First-principles data

rhombohedral LaRh(BO3)2 in R-3, no. 148; DFT (r2SCAN); highest mode slope: 5.5 cm-1/GPa; highest mode Gruneisen parameter: 0.68; least Gruneisen parameter of modes from 50 cm-1: -0.5; bulk modulus: 157 GPa
orthorhombic MnPb4 in Fmmm, no. 69; PBEsol+DMFT (remark: not the ground state); largest lasting moment of a d shell in the paramagnet: 3.324 μB; largest instantaneous moment of a d shell: 3.494 μB
Sr2Sc2Sn2O in I4/mmm; DFT (r2SCAN); energy of formation: -1.53 eV/atom
C10H7NO2 in P-1; r²SCAN+rVV10 shifted to the HSE06 gap; refractive index at 589 nm (at 27° from b): 1.58; refractive index at 589 nm (at 34° from a): 1.97; refractive index at 589 nm (at 14° from c): 3.39
cubic RaSrMnAmO6 in F-43m, no. 216; r²SCAN+U; field gradient Vzz (Ra): 1.03 ×10²¹ V/m²; field gradient's asymmetry (Ra): 0.00; field gradient Vzz (Sr): 0.25 ×10²¹ V/m²; field gradient's asymmetry (Sr): 0.00; quadrupole coupling size (Sr): 1.86 MHz; highest NQR line (Sr): 0.310 MHz
MgTaNbO4 in Pmma; hybrid DFT (HSE06); volume: 11.1 Å³/atom
SmTc2Si2 in I4/mmm, no spin; DFT (r2SCAN) (remark: 4f levels left out); calculated band gap: 0.00 eV
AgAuTe4 in P2/c; LAK; isotropic shear modulus: 14.4 GPa; isotropic Young's modulus: 36.6 GPa; isotropic Poisson's ratio: 0.272; elastic constant C11: 50.5 GPa; elastic constant C12: 19.1 GPa; elastic constant C13: 20.8 GPa